Simulation summary

r²SCAN gives C14 Laves phase YTc2 a cell volume of 220.0 Å³ and a number of atoms in the cell of 12.
r²SCAN gives SrLaIr (No. 62) a volume of the conventional unit cell (Z = 4) of 346.2 Å³ and a volume per atom of 28.85 Å³.
r²SCAN predicts that Mg2Co5BeB2 (No. 127) has a volume of the unit cell of 199.0 Å³ and a number of formula units Z of 2.
PET-OMat-S (machine-learned potential) gives YAlIn2N4 (P-42m) a volume of the conventional unit cell of 120.7 Å³, a number of atoms in the cell of 8 and a volume per atom of 15.08 Å³.
DFT-LDA predicts that PbMg2Se2Te (P3m1) has a volume of the conventional unit cell of 143.0 Å³ and a number of formula units Z of 1.
HSE gives SnGeN2 (P63/mmc) a unit cell volume of 106.9 Å³ and a number of formula units Z of 2.
PET-MAD-S 1.6 (machine-learned potential) predicts that Zn6SeS2Te3 (No. 157) has a unit cell volume (12 atoms) of 293.9 Å³.
r²SCAN gives Th2SnN2Br (No. 139) a cell volume V (24 atoms) of 544.3 Å³ and a volume per atom of 22.68 Å³.
r²SCAN gives SiO2 (P-1) a unit-cell volume of 931.2 Å³ and a number of atoms in the cell of 48.
GGA-PBEsol predicts that Mn4CoPtNi4 (No. 83) (remark: not the ground state) has a unit cell volume of 116.2 Å³, a number of formula units Z of 1 and a volume per atom of 11.62 Å³.
r²SCAN gives WO3 (P63) a cell volume of 358.6 Å³ and a number of formula units Z of 6.
r²SCAN predicts that NiP (No. 63) has a volume of the conventional unit cell of 96.88 Å³, a number of formula units Z of 4 and a volume per atom of 12.11 Å³.
PET-OMat-S (machine-learned potential) gives WMo2Ni2 (No. 107) a unit cell volume of 138.5 Å³ and a number of formula units Z of 2.
vdW-DF3-opt1 gives CsMg4As3 (P4/mmm) a cell volume V of 209.3 Å³ and a number of atoms in the cell of 8.
r²SCAN predicts that Ti2WSi6 (C222) has a unit cell volume of 246.4 Å³, a number of atoms in the cell of 18 and a volume per atom of 13.69 Å³.
r²SCAN gives Ta2Ti4C3N3 (No. 156) a unit-cell volume (Z = 1) of 122.5 Å³.
DFT-LDA gives In4GaAl2P7 (No. 160) a cell volume (hexagonal axes) of 962.6 Å³ and a number of formula units Z of 3.
r²SCAN predicts that Cr5W2 (No. 139) has a volume of the unit cell (14 atoms) of 177.9 Å³ and a volume per atom of 12.71 Å³.
BEEF-vdW predicts that Ti2Co (No. 140) has a unit cell volume of 178.5 Å³, a number of formula units Z of 4 and a volume per atom of 14.88 Å³.
PET-OMat-S (machine-learned potential) predicts that Pb5C3Ge2 (No. 160) has a volume of the unit cell (hexagonal axes) of 723.9 Å³ and a number of atoms in the cell of 30.
EAM (force field) predicts that W6Co3NiAl6 (No. 174) has a unit cell volume of 255.6 Å³ and a number of formula units Z of 1.
GGA-PBEsol predicts that KPdF3 (No. 221) has a unit cell volume of 75.49 Å³, a number of atoms in the cell of 5 and a volume per atom of 15.10 Å³.
mBEEF predicts that La2AuGe (No. 225) has a unit cell volume of 422.3 Å³, a number of atoms in the cell of 16 and a volume per atom of 26.40 Å³.
HSE gives CdBe2S3 (Cc) a cell volume V (24 atoms) of 416.4 Å³.